Calculated properties

derived from AMSET without the carriers' screening of phonons (r2SCAN's bands fitted to HSE06's, with spin-orbit coupling), and from the phonons' Boltzmann equation (r2SCAN) gives BaZn2As2 (P-3m1) (temperature: 300) a peak n-type ZT at 600 K with the lattice thermal conductivity scaled from 300 K of 0.47.